Computed values

## Mg3NiO4 (magnesium nickel oxide) (Pm-3m), transition: Néel
HSE06 fit to orders results
T_N^MF (HSE06, energy mapping): 481 K
Weiss temperature θ from exchange constants fitted to HSE06 spin-configuration energies: -546 K
spin-wave bandwidth (HSE06, total-energy mapping): 123 meV
spin-wave velocity (HSE06, total-energy mapping): 45.0 km/s